Computed values

r2SCAN meta-GGA predicts that InNiLa (P-62m, hexagonal) has a shear modulus of 25.6 GPa, a Young's modulus of 69.2 GPa, a Poisson ratio of 0.35, a density of 7.74 g/cm³, a hydrostatic bulk modulus of 76.5 GPa and a universal anisotropy index of 1.4.
r2SCAN+rVV10 predicts that UBi2Tl2S6 (C2/m, monoclinic) has an energy of formation of -0.83 eV per atom.
r2SCAN meta-GGA predicts that the 119Sn Mössbauer spectrum of Sn2MnTi8 (Immm, orthorhombic) has an isomer shift against CaSnO3 or SnO2 (Sn) of 1.50 mm/s, a quadrupole splitting (Sn) of -0.40 mm/s, a field gradient Vzz (Sn) of 4.31 ×10²¹ V/m² and a field gradient's asymmetry (Sn) of 0.82.
r2SCAN+rVV10 gives Ga2Te2S (Imm2, orthorhombic) an elastic constant (C11) of 78.4 GPa, an elastic constant (C12) of 5.5 GPa, an elastic constant (C13) of 17.1 GPa, an elastic constant (C22) of 97.8 GPa, an elastic constant (C23) of 18.2 GPa and an elastic constant (C33) of 35.6 GPa.
r2SCAN meta-GGA gives Sr5In2Ge (I4/mcm) an electrons per atom (filled shells, Ge 4p) of 4.2 and a band centre from the Fermi level (filled shells, Ge 4p) of -1.11 eV.
DFT (PBEsol) predicts that Co4Fe (I4/m, tetragonal) has an energy of formation of 0.03 eV per atom.
Measurements on Au on Ta2O5 find a Schottky barrier for electrons of 1.6 eV (film, top electrode). r2SCAN+rVV10 with HSE06 band edges gives Au(001) on Ta2O5(100) (B-type pentoxide structure) an electron barrier of 0.70 eV.
revPBE predicts that M-type hexaferrite Fe12SrO19 has a spin moment of Fe of 3.62 μB and a spin moment of O of 0.41 μB.
HSE06 hybrid DFT predicts that As-vacancy-assisted migration of As-site Se in GaAs (charge state +2) (remark: The guest and the vacancy have formal charges of one sign, so they may repel, and be kept together only by the definition) has a migration barrier (in all three dimensions) of 2.36 eV and a top of the highest hop in which the guest moves of 1.84 eV.
PET-OMAD-S (machine-learned potential) predicts that TaNbSi2C4 (P3m1, trigonal) (ε_[11-20] = -2.4%, uniaxial) has a lowest optical phonon at the zone centre (negative if imaginary) of 66.20 cm⁻¹.
r2SCAN meta-GGA predicts that AlAuCuPd (F-43m, cubic) has an interband ε2 (3 eV) of 4.3 and an interband ε2 (5 eV) of 5.3.
r2SCAN with HSE06 band edges gives a substitutional Er impurity at the Ba site in NbAlBaO5 (C2/c, monoclinic) (in the growth limit that most favours this defect) (remark: further charges may be stable) a formation energy with Fermi level in mid gap of -1.11 eV.
r2SCAN with HSE06 band edges gives Zn vacancy in MgZn2S3 (Imm2) (in the growth that favours it most) (remark: further charges may be stable) a formation energy with Fermi level in mid gap of 1.62 eV.
DFT (PBEsol) gives Mo6Ta2W (P-31m, trigonal) a lowest optical phonon at the zone centre (negative if imaginary) of 118.7 cm⁻¹, a resistivity from phonons at 300 K (in the basal plane) of 5.434 μΩ cm, a resistivity from phonons at 300 K (along c) of 4.873 μΩ cm, an electron-phonon coupling constant λ of 0.266 and an electrons' mean free path at 300 K of 16.74 nm.
Boltzmann equation in PET-MAD, on a structure that the potential relaxed and DFT didn't gives LuNaO2 (R-3m, rhombohedral) (temperature: 300) a mean lattice thermal conductivity at 300 K by the Boltzmann equation in a learned potential of 9.23 W/(m K), a lattice thermal conductivity in its best direction at 300 K by the Boltzmann equation in a learned potential of 11.75 W/(m K), a lattice thermal conductivity in its worst direction at 300 K by the Boltzmann equation in a learned potential of 4.19 W/(m K), a ratio of the best direction's lattice thermal conductivity to the worst's at 300 K by the Boltzmann equation in a learned potential of 2.80, a mean lattice thermal conductivity with one isotope of each element at 300 K by the Boltzmann equation in a learned potential of 9.23 W/(m K) and a mean width of the phonons, as a share of their frequency, at 300 K by the Boltzmann equation in a learned potential of 2.64 %.
PBEsol+SOC predicts that Mn2GeCl6 (P-31m, trigonal) has a net moment of 1.11 μB per atom.
r2SCAN+rVV10 gives CaC2S2O6F6 (R-3, rhombohedral) an energy above hull of 152 meV/atom, a cohesive energy of 4.59 eV/atom and a density of 2.28 g/cm³.
r2SCAN meta-GGA gives YCaSe2F (P4/nmm, tetragonal) a shear modulus of 15.1 GPa, a Young's modulus of 41.9 GPa, a Poisson ratio of 0.39, a density of 4.46 g/cm³, a hydrostatic bulk modulus of 62.6 GPa and a universal anisotropy index of 18.
r2SCAN meta-GGA predicts that BiZnPt6 (P4/mmm, tetragonal) has a quadrupole coupling size (Bi) of 117 MHz and a highest NQR line (Bi) of 19.4 MHz.
r2SCAN meta-GGA gives the (10-1) surface of Zn2GeSiN4 (P21) (ending in N (out of ZnN) over Zn (out of ZnN) and Zn) a filled surface states above valence top of 0.69 eV, an empty surface states below conduction bottom of 2.12 eV and a tensile surface stress averaged over directions of -0.2 N/m.
r2SCAN+rVV10 predicts that Ir2P (100) [Fm-3m] on ZnTe (100) [F-43m] (remark: this method failed a lab check: work of separation) has a work of separation of 2.45 J/m².
r2SCAN meta-GGA gives a W2Ca2N5(001) slab (C2/m, monoclinic) (5.7 Å thick layer) a work function of 2.32 eV.
TASK predicts that ordered WS0.75Se1.25 (P3m1, trigonal) (+1.2% equibiaxial strain in (0001)) has a calculated band gap of 0.35 eV.
HSE06 hybrid DFT predicts that TaMoW8 (P-1) has a lowest optical phonon at the zone centre (negative if imaginary) of 139.0 cm⁻¹.
r2SCAN meta-GGA gives NbBaAsO6 (P312, trigonal) an energy above hull of 74 meV/atom, a cohesive energy of 5.61 eV/atom and a density of 5.03 g/cm³.
AFQMC on cohesion (against r2SCAN) gives ZnLiCsO2 (I-4m2, tetragonal) a correction by AFQMC to the cohesive energy of 0.01 eV per atom.
r2SCAN+rVV10 predicts that Bi2Ag3K2Rb (R-3m, rhombohedral) has a mean electron mass of 0.25 electron masses.
HSE06 with spin–orbit coupling gives holes in NbSr2N3 (C2/c, monoclinic) a Seebeck coefficient at 900 K (doping 1e+18 per cm³) of 786 μV/K, a Seebeck coefficient at 900 K (doping 1e+19 per cm³) of 588 μV/K, a Seebeck coefficient at 900 K (doping 1e+20 per cm³) of 390 μV/K and a Seebeck coefficient at 900 K (doping 1e+21 per cm³) of 196 μV/K.
DFT (PBEsol) predicts that InTlS (Cmcm, orthorhombic) (-2.4% equibiaxial strain in (001)) has a lowest optical phonon at the zone centre (negative if imaginary) of 31.31 cm⁻¹.
When ZnGeP2 (I-42d) is measured, the hole mass is 0.5 m_e (260 to 430 K, transport). r2SCAN meta-GGA predicts that chalcopyrite ZnGeP2 (I-42d, tetragonal) has an electron density of states mass of 1.1 m_e, an effective density of conduction states at 300 K of 3e+19 per cm³, a distance to the next conduction band of 0.00 eV, a hole mass of 0.39 m_e, a hole density of states mass of 0.53 m_e and an effective density of valence states at 300 K of 9.6e+18 per cm³.
r2SCAN with HSE06 band edges predicts that a NiSi2/CdSe (10-10) Schottky contact (remark: this method failed a lab check: a barrier's change between two contacts on one III–V crystal; this method failed a lab check: a barrier's change between two nitrides or other such compounds on Si or Ge) has an electron barrier of 0.148 eV and a hole barrier of 1.27 eV.
r2SCAN+rVV10 predicts that RbSn2BrCl4 (I4/mcm) has an electron density of states mass of 1.3 m_e, an effective density of conduction states at 300 K of 3.6e+19 per cm³, a distance to the next conduction band of 0.55 eV, a hole mass of 1.5 m_e, a hole density of states mass of 4.4 m_e and an effective density of valence states at 300 K of 2.3e+20 per cm³.